TaMo5 (Cmmm) / r²SCAN / total magnetic moment per formula unit 0.00 μB